First-principles data

PBEsol+SOC run on HfZrTiN₃ (#107) finished: near-Fermi-level density of states (DOS, window half-width ≈ 0.2 eV) = 0.340 states/eV per atom